tetragonal CrV₂Ge [#131], (100) surface, terminated by a half layer of V over Cr₂Ge / r²SCAN / electron work function 3.92 eV
tetragonal Ru₂YGe₂ [#139], (101) surface, terminated by a half layer of Y over Ru / r²SCAN / electron work function 3.78 eV
orthorhombic Ti₂CaO₄ [#63], (130) surface / r²SCAN / electron work function 1.61 eV
Pt3Al [I4/mcm], (110) surface, ending in Pt over 2 Pt / r²SCAN / electron work function 5.30 eV
cubic TaSr₆O₈ [#225], (110) surface, terminated by a half layer of Sr over 2 O / r²SCAN / electron work function 2.32 eV
monoclinic Zr₃Fe₂Si₄ [#12], (010) surface, 7.8 Å thin film / r²SCAN / electron work function 4.27 eV
Zr2Te [P-62m], (30-32) surface / r²SCAN / electron work function 3.74 eV
monoclinic Au₃YSi₂ [#12], (100) surface, terminated by Au over Si / r²SCAN / electron work function 5.11 eV
rhombohedral Cr₂Se₃, (0001) surface, terminated by 3 Se over Cr / r²SCAN / electron work function 6.12 eV
rhombohedral CrCuSe₂ [#160], (10-11) surface, terminated by Se over Cr / r²SCAN / electron work function 5.28 eV
Ti4Fe5Al [P4/mmm], (100) surface, ending in Ti4Al over 5 Fe / r²SCAN / electron work function 4.02 eV
hexagonal SnZnCa [#186], (10-10) surface, terminated by 2 Ca over ZnSn / r²SCAN / electron work function 2.28 eV
ScMgPd2Ga2 [P-3m1], (10-10) surface, ending in half a plane of PdGa over ScMg / r²SCAN / electron work function 4.33 eV
G-phase Al₁₂Mn, (211) surface / r²SCAN / electron work function 4.23 eV
Pr5B2C5 [P4/ncc], (101) surface, ending in C over 2 Pr / r²SCAN / electron work function 2.31 eV
tetragonal PbYb [#123], (001) surface, terminated by a half layer of Yb over Pb / r²SCAN / electron work function 2.66 eV
Mn3GeC [Pm-3m], (100) surface, ending in Mn2C over MnGe / r²SCAN / electron work function 4.36 eV
orthorhombic Ag₂Au [#71], (100) surface, 5.7 Å thin film / r²SCAN / electron work function 4.28 eV
monoclinic CoZrHfAs [#11], (001) surface / r²SCAN / electron work function 2.58 eV
Mg5Ni [P4/mmm], (110) surface, 8.8 Å film / r²SCAN / electron work function 3.76 eV
hexagonal Pd₅Sr [#191], (21-30) surface / r²SCAN / electron work function 3.83 eV
antiperovskite InTi₃C, (111) surface / r²SCAN / electron work function 4.67 eV
Mg2Pd [I4/mcm], (101) surface, 4.2 Å film / GGA-PBEsol / electron work function 3.65 eV
cubic Ru₃Ta [#221], (100) surface, terminated by TaRu over 2 Ru / r²SCAN / electron work function 4.87 eV